{"formula": "melt-quenched amorphous Ge-Sb-S-Se (25 at.% Sb, 24 at.% S and 24 at.% Se, balance Ge)", "xc": "r2SCAN+rVV10", "remark": "a learned potential made the glass; this method failed its lab check; its conductivities tend to be low", "Allen-Feldman thermal conductivity at 300 K [W/(m K)]": 0.168, "thermal diffusivity at 300 K [mm²/s]": 0.121}
{"formula": "tetragonal Ti2CrRh", "sg": "P4/mmm", "xc": "r²SCAN", "mean interband ε2 from 800 to 2500 nm": 44}
{"formula": "triclinic Sr2La2MgTi3O12", "sg": "P1", "xc": "r2SCAN shifted to the HSE06 gap", "onset of direct absorption at 1 per μm [eV]": 4.21, "theoretical onset above band gap [eV]": 0.55, "onset of direct absorption at 10 per μm [eV]": 4.57, "direct absorption at 589 nm [per μm]": 0.00, "efficiency of an ideal solar cell 0.5 μm thick by direct absorption [%]": 0.1}
{"formula": "tetragonal Sr3CdF8", "sg": "I4/mmm", "xc": "r²SCAN", "energy above hull [meV/atom]": 17, "cohesive energy [eV/atom]": 4.91, "density [g/cm³]": 4.75}
{"formula": "triclinic C9H8O4S", "sg": "P-1", "xc": "r2SCAN+rVV10", "elastic constant (C44) [GPa]": 10.1, "elastic constant (C55) [GPa]": 12.6, "elastic constant (C66) [GPa]": 8.0, "elastic constant (C14) [GPa]": 1.9, "elastic constant (C15) [GPa]": 7.0, "elastic constant (C16) [GPa]": 3.6}
{"formula": "Tl3PS4", "sg": "Pnma", "xc": "HSE06", "theoretical band gap [eV]": 2.63, "measured": "band gap 2.0 eV (from S K emission and absorption edges, error 0.2 eV, X-ray emission and absorption)"}
{"formula": "tetragonal Ag2MgGeSe4", "sg": "I-4", "xc": "r2SCAN+rVV10", "electron density of states mass [m_e]": 0.14, "effective density of conduction states at 300 K [per cm³]": 1.3e+18, "distance to the next conduction band [eV]": 1.58, "hole mass [m_e]": 0.93, "hole density of states mass [m_e]": 1.2, "effective density of valence states at 300 K [per cm³]": 3.3e+19}
{"formula": "rhombohedral Sc8Ge3AsTe4", "sg": "R-3m", "xc": "r²SCAN", "permittivity at 633 nm (ε1)": 5.1, "permittivity at 633 nm (ε2)": 15}